First-principles data

Calculations on Ga2Te2Se in Cc (temperature: 600, bands: hse06, carriers: electrons, doping: 19) with AMSET without the carriers' screening of phonons (r2SCAN's bands fitted to HSE06's, with spin-orbit coupling) yield a Seebeck coefficient with 10¹⁹ electrons per cm³ at 600 K by AMSET of -348 μV/K, a peak power factor with electrons at 600 K by AMSET of 24.0 μW/(cm K²), a peak power factor with electrons at 600 K by AMSET along the best axis of 38.2 μW/(cm K²), a ratio of the best axis's peak power factor with electrons at 600 K by AMSET to the worst axis's at that doping of 4.1 and a peak figure of merit with electrons at 600 K for an assumed lattice of 0.58.
With r2SCAN meta-GGA, we obtain for the AgCuHgSnTe4 (114) surface in I-4 a surface energy of 0.34 J/m².
Calculations on EuBi3O4Br4 in P4mm with r2SCAN+rVV10 yield a calculated whole band gap of the insulating spin of 2.40 eV.
With r2SCAN+rVV10, we obtain for Ag3(PF6)F2 in C222 a formation energy of -1.93 eV per atom.
Calculations on Li4Be3(PO4)3Br in P-43n with r2SCAN meta-GGA yield an energy above hull of 0.0 meV/atom, a cohesive energy of 5.40 eV/atom and a density of 2.65 g/cm³.
With r2SCAN meta-GGA, we obtain for Ti2VGa in P4/mmm a log moment slope with log volume of 1.94 and a hydrostatic bulk modulus of 129 GPa.
With PBE+D3, we obtain for Cr3Ir in Pm-3n a spin moment of Cr of 0.85 μB.
Calculations on a nitrogen vacancy defect in Hf2ON2 in P1 (site 1a at 0.98 0.2 0.92) with r2SCAN with HSE06 band edges (remark: further charges may be stable) yield an emission width at 300 K (hole capture at charge +1) of 0.49 eV.
With HSE06 hybrid DFT, we obtain for the (001) surface of MgF2 in Pbcn (ending in F over Mg, from the bulk band edges) a surface electron affinity of 1.26 eV.
With PET-OMat-S (machine-learned potential), we obtain for PtIn3 in I4/mmm (remark: without LO-TO splitting) a highest zone-center phonon of 141 cm⁻¹.
With r2SCAN+rVV10, we obtain for P-6m2 NbN(10-10) on R-3m NaInSe2(10-14) (remark: this method failed a lab check: work of separation) a work of separation of 0.41 J/m².
Calculations on In2Sn4Bi in Cmmm with r2SCAN meta-GGA yield a colour CIELAB (L*) of 93, a colour CIELAB (a*) of 1, a colour CIELAB (b*) of -1 and a colour CIELAB (C*) of 1.